Calculated properties

crystal	space group	theory	result
BiNi2TiO6	#146	r2SCAN+U+rVV10	cell volume (hexagonal axes, Z = 24) 2690 Å³
ZrNbMoS5	#2	r2SCAN+rVV10	volume of the conventional unit cell (Z = 2) 307.5 Å³
EuAl2Te4	#125	PBE+U	conventional cell volume (14 atoms) 470.1 Å³; volume per atom 33.58 Å³
MgTaVO6	#8	PET-OMAD-S (machine-learned potential)	unit-cell volume (Z = 2) 209.5 Å³
BaSr	Pm-3m	PET-OMAD-S (machine-learned potential)	volume of the unit cell 110.6 Å³; number of formula units Z 1
InW3Te3	#176	r2SCAN+rVV10	volume of the conventional unit cell (Z = 2) 359.1 Å³
YLuInSc3Pd6	#44	DFT (PBEsol)	cell volume (24 atoms) 437.7 Å³
W9Se6S11	#12	r2SCAN+rVV10	unit cell volume 2021 Å³; number of formula units Z 4; volume per atom 19.43 Å³
calcite (CaCO3)	-	r2SCAN meta-GGA	conventional cell volume (hexagonal axes, 30 atoms) 367.8 Å³; volume per atom 12.26 Å³
HfI	P4/nmm	rev-vdW-DF2	unit cell volume 120.5 Å³; number of formula units Z 2; volume per atom 30.12 Å³
LuScTl2Se4	P2/m	DFT (PBEsol)	unit cell volume 207.3 Å³; number of atoms in the cell 8
TiHfPtSe6	#149	DFT-LDA	volume of the conventional unit cell (Z = 1) 195.5 Å³
CdZn6Se7	R3m	PET-OMat-S (machine-learned potential)	volume of the unit cell (hexagonal axes) 1028 Å³; number of atoms in the cell 42
Mo2C	P-3m1	r2SCAN meta-GGA	unit cell volume (Z = 1) 37.46 Å³
TaSi5C6	P3m1	GFN1-xTB (tight binding)	unit cell volume (12 atoms) 140.5 Å³
MgCN2	#122	DFT (PBEsol)	unit cell volume (32 atoms) 444.2 Å³; volume per atom 13.88 Å³